DFT results

When the Ru-Rh-Zn-Sn compound RuRhZnSn (F-43m) is calculated with DFT-r2SCAN, the nearest neighbours (Rh–Sn) is 2.68 Å, the nearest neighbours (Rh–Zn) is 2.68 Å and the nearest neighbours (Ru–Zn) is 2.68 Å.
We ran r2SCAN+rVV10 on Ac6CrGe2S14 (P1) and found that its nearest neighbours (Ge–S) is 2.18 Å, its nearest neighbours (Cr–S) is 2.52 Å and its nearest neighbours (Ac–S) is 2.93 Å.
We ran DFT-r2SCAN on the Ba-Ca-Sn compound Ba2Ca3Sn4 (P2_1/c) and found that its nearest neighbours (Sn–Sn) is 2.91 Å, its nearest neighbours (Ca–Sn) is 3.27 Å and its nearest neighbours (Ba–Sn) is 3.54 Å.
We ran r2SCAN+rVV10 on Cs2CrU2S6 (C2/m) and found that its nearest neighbours (Cr–S) is 2.48 Å, its nearest neighbours (U–S) is 2.70 Å and its nearest neighbours (Cs–S) is 3.46 Å.
When the ytterbium gold silicide YbAu2Si2 (I4/mmm) is calculated with DFT-r2SCAN, the nearest neighbours (Si–Si) is 2.28 Å, the nearest neighbours (Au–Si) is 2.55 Å and the nearest neighbours (Yb–Si) is 3.23 Å.
When Ti4Ga2CN (P-3m1) is calculated with DFT-r2SCAN, the nearest neighbours (Ti–N) is 2.09 Å, the nearest neighbours (Ti–C) is 2.10 Å and the nearest neighbours (Ti–Ga) is 2.78 Å.
When the La-Hf-Ir compound LaHf2Ir2 (I4/mmm) is calculated with DFT-r2SCAN, the nearest neighbours (Ir–Ir) is 2.64 Å, the nearest neighbours (Hf–Ir) is 2.67 Å and the nearest neighbours (La–Ir) is 3.45 Å.
We ran DFT-r2SCAN on the Sr-Mg-Pt-Ga compound SrMg2PtGa (I4mm) and found that its nearest neighbours (Pt–Ga) is 2.49 Å, its nearest neighbours (Mg–Pt) is 2.70 Å and its nearest neighbours (Sr–Ga) is 3.36 Å.
We ran DFT-r2SCAN on URuGa5 (P4/mmm) and found that its nearest neighbours (Ru–Ga) is 2.53 Å, its nearest neighbours (Ga–Ga) is 2.66 Å and its nearest neighbours (U–Ga) is 2.99 Å.
We ran DFT-r2SCAN on the Ba-Ag-Al compound Ba3Ag9Al2 (Immm) and found that its nearest neighbours (Ag–Al) is 2.69 Å, its nearest neighbours (Ag–Ag) is 2.78 Å and its nearest neighbours (Ba–Ag) is 3.40 Å.
We ran r2SCAN+rVV10 on Rb3Cu2Br5Cl2 (I4/mmm) and found that its nearest neighbours (Cu–Cl) is 2.37 Å, its nearest neighbours (Cu–Br) is 2.56 Å, its nearest neighbours (Rb–Cl) is 3.23 Å and its nearest neighbours (Rb–Br) is 3.45 Å.
We ran r2SCAN+rVV10 on C15H13FO3S (P-1) and found that its nearest neighbours (C–H) is 1.08 Å, its nearest neighbours (C–O) is 1.22 Å, its nearest neighbours (C–F) is 1.34 Å, its nearest neighbours (C–C) is 1.38 Å and its nearest neighbours (O–S) is 1.45 Å.
We ran DFT-r2SCAN on La2Au4Al3Si (P-4m2) and found that its nearest neighbours (Au–Al) is 2.56 Å, its nearest neighbours (Au–Si) is 2.56 Å and its nearest neighbours (La–Al) is 3.38 Å.
We ran r2SCAN+U on the manganese zirconium fluoride Mn2ZrF8 (C2/m) and found that its nearest neighbours (Zr–F) is 2.00 Å and its nearest neighbours (Mn–F) is 2.09 Å.
We ran r2SCAN+rVV10 on the cesium cerium dysprosium sulfide Cs3Ce2DyS6 (C2/m) and found that its nearest neighbours (Dy–S) is 2.78 Å, its nearest neighbours (Ce–S) is 2.87 Å and its nearest neighbours (Cs–S) is 3.47 Å.
We ran r2SCAN+rVV10 on BaSnBi (Immm) and found that its nearest neighbours (Sn–Sn) is 2.86 Å, its nearest neighbours (Sn–Bi) is 3.03 Å and its nearest neighbours (Ba–Bi) is 3.80 Å.
When the barium silver tin selenide BaAg2SnSe4 (Ama2) is calculated with r2SCAN+rVV10, the nearest neighbours (Sn–Se) is 2.52 Å, the nearest neighbours (Ag–Se) is 2.62 Å and the nearest neighbours (Ba–Se) is 3.33 Å.
We ran DFT-r2SCAN on the manganese nickel antimonide MnNi4Sb (C2/m) and found that its nearest neighbours (Ni–Ni) is 2.51 Å, its nearest neighbours (Mn–Ni) is 2.54 Å and its nearest neighbours (Ni–Sb) is 2.58 Å.
We ran r2SCAN+rVV10 on the chromium vanadium telluride CrV2Te6 (C2/m) and found that its nearest neighbours (V–Te) is 2.67 Å and its nearest neighbours (Cr–Te) is 2.69 Å.
We ran DFT-r2SCAN on the Cr-Rh-Pd compound CrRh6Pd (P4/mmm) and found that its nearest neighbours (Cr–Rh) is 2.66 Å, its nearest neighbours (Rh–Rh) is 2.66 Å and its nearest neighbours (Rh–Pd) is 2.69 Å.
When the Sc-Ag-Zn compound ScAg7Zn5 (Imm2) is calculated with DFT-r2SCAN, the nearest neighbours (Zn–Zn) is 2.54 Å, the nearest neighbours (Ag–Zn) is 2.64 Å and the nearest neighbours (Sc–Ag) is 3.14 Å.
We ran DFT-r2SCAN on the Hf-Mn-Ir compound HfMnIr2 (Pmmm) and found that its nearest neighbours (Mn–Ir) is 2.71 Å and its nearest neighbours (Hf–Ir) is 2.78 Å.
We ran DFT-r2SCAN on the Ca-Pd-Al-Sn compound Ca2Pd4AlSn3 (P-4m2) and found that its nearest neighbours (Pd–Al) is 2.62 Å, its nearest neighbours (Pd–Sn) is 2.62 Å and its nearest neighbours (Ca–Pd) is 3.38 Å.
When the W-Co-Pt compound W2Co3Pt4 (C2/m) is calculated with DFT-r2SCAN, the nearest neighbours (W–Co) is 2.55 Å and the nearest neighbours (Co–Pt) is 2.60 Å.
When the cesium plutonium tantalum oxide Cs2PuTa3O12 (R-3m) is calculated with DFT-r2SCAN, the nearest neighbours (Ta–O) is 1.96 Å, the nearest neighbours (Pu–O) is 2.00 Å and the nearest neighbours (Cs–O) is 3.24 Å.
When C10H8I2N2Pd (C2/c) is calculated with r2SCAN+rVV10, the nearest neighbours (H–C) is 1.08 Å, the nearest neighbours (N–C) is 1.34 Å, the nearest neighbours (N–Pd) is 2.07 Å and the nearest neighbours (Pd–I) is 2.60 Å.
When LiCmTi2O6 (Pmc2_1) is calculated with DFT-r2SCAN, the nearest neighbours (Ti–O) is 1.82 Å, the nearest neighbours (Li–O) is 2.04 Å and the nearest neighbours (Cm–O) is 2.35 Å.
When Na2BaCaBr6 (R3) is calculated with r2SCAN+rVV10, the nearest neighbours (Na–Br) is 2.86 Å, the nearest neighbours (Ca–Br) is 2.90 Å and the nearest neighbours (Ba–Br) is 3.16 Å.
We ran DFT-r2SCAN on Au2InAl3 (P-4m2) and found that its nearest neighbours (Au–Al) is 2.59 Å and its nearest neighbours (Au–In) is 2.74 Å.
We ran DFT-r2SCAN on the V-Mo-Sn compound V4MoSn (P4/mmm) and found that its nearest neighbours (V–V) is 2.61 Å, its nearest neighbours (V–Mo) is 2.69 Å and its nearest neighbours (V–Sn) is 2.83 Å.
We ran r2SCAN+U on NiP2O7 (R-3) and found that its nearest neighbours (P–O) is 1.53 Å and its nearest neighbours (Ni–O) is 1.86 Å.
When TcClF3 (Cmmm) is calculated with r2SCAN+rVV10, the nearest neighbours (Tc–F) is 1.89 Å and the nearest neighbours (Tc–Cl) is 2.30 Å.